DFT results

[r2SCAN meta-GGA] La2Co12Si7 [P-6]: largest spin moment within a sphere = 1.28 μB
[r²SCAN shifted to the HSE06 gap] Ag3In2(PO4)3 [C2/c]: refractive index at 589 nm (nearly perpendicular to the ab plane) = 1.81, refractive index at 589 nm (along b) = 1.81, refractive index at 589 nm (at 4° from a) = 1.83
[r2SCAN meta-GGA] Au2InGaSeTe3 [P1], under 6 GPa (remark: without LO-TO splitting): highest zone-center phonon frequency = 257 cm-1
[r2SCAN meta-GGA] CuRhGeS4 [Imma]: rms displacement along one axis at 0 K (Cu) = 0.048 Å, rms displacement along one axis at 0 K (Rh) = 0.031 Å, rms displacement along one axis at 0 K (Ge) = 0.040 Å, rms displacement along one axis at 0 K (S) = 0.045 Å
[r²SCAN+U] Li2FeGaO4 [P2/m]: distance to the next valence band of its spin = 0.12 eV
[r²SCAN+rVV10] C12H24AgI3S6 [C2/m]: bulk over shear modulus = 1.79, longitudinal sound speed = 2.88 km/s, transverse sound speed = 1.63 km/s, mean sound speed = 1.81 km/s, Debye temperature = 235 K, minimum lattice thermal conductivity = 0.65 W/(m K)
[r2SCAN meta-GGA] Ti6FeCo [I4/mmm]: reflectance (450 nm) = 51 %, reflectance (550 nm) = 53 %, reflectance (633 nm) = 55 %, reflectance (650 nm) = 55 %
[HSE06 hybrid DFT] vanadia [Pnma], interstitial vanadium (remark: further charges may be stable): transition level above valence band (+5/+4) = 1.33 eV, transition level below conduction band (+5/+4) = 2.23 eV, transition level above valence band (+4/+3) = 1.68 eV, transition level below conduction band (+4/+3) = 1.88 eV, transition level above valence band (+3/+1) = 2.73 eV, transition level below conduction band (+3/+1) = 0.83 eV
[r2SCAN meta-GGA] SiS2 [Pna21], at 300 K: cubic forces at classical thermal displacements percent of harmonic = 15, four phonon percent of heat carrying phonons scattering = 14, tunnelling percent of conductivity = 2
[r2SCAN meta-GGA] Mg4Ir2GeSi [P-6m2]: unscreened plasma energy of free electrons = 5.12 eV, least unscreened plasma energy over polarisations = 1.03 eV, lowest plasmon = 17.36 eV, sunlight absorbed by an opaque piece = 48 %, width of hyperbolic range = 0.48 eV
[r2SCAN meta-GGA] HfTaMn2Ir2Al2 [P-4m2]: field gradient Vzz (Ta) = -1.12 ×10²¹ V/m²
[r²SCAN+rVV10] CsNaReS4 [P21/m]: net magnetic moment = 0.14 μB/atom
[r2SCAN meta-GGA] ScAgZnAl [F-43m]: bulk modulus = 100 GPa
[r2SCAN meta-GGA] HfMo2Be9 [R-3m]: electrons per atom (filled shells, Hf 5d) = 2.9, band centre from the Fermi level (filled shells, Hf 5d) = -2.52 eV, electrons per atom (filled shells, Mo 4d) = 5.0, band centre from the Fermi level (filled shells, Mo 4d) = -2.41 eV
[r²SCAN+rVV10] Ba3MnUS6 [R-3c], at T = 600 K: lattice thermal conductivity within one 100 nm grain (a) = 0.79 W/(m K), lattice thermal conductivity within one 100 nm grain (b) = 0.79 W/(m K), lattice thermal conductivity within one 100 nm grain (c) = 1.1 W/(m K)
[r²SCAN+D3(BJ)] Al2NAs [Pmma]: volume = 15.1 Å³/atom